With HSE06, we obtain for C10H2F4 in P21/c a theoretical least direct gap of 3.98 eV and a theoretical band gap with spin-orbit coupling of 3.71 eV.
As measured, O3 Pb1 Zr1 (Pbam) has a density of 8.3 g/cm³. Calculations on O3 Pb1 Zr1 in No. 38 with HSE06 yield a theoretical least direct gap of 4.01 eV, a density of 7.88 g/cm³ and an energy above competing phases of 49 meV/atom.
Calculations on Ba3AsN in P63/mmc with HSE06 yield a theoretical least direct gap of 1.46 eV.
Calculations on Cs3Ga13As10 in R-3 with HSE06 yield a theoretical least direct gap of 1.07 eV.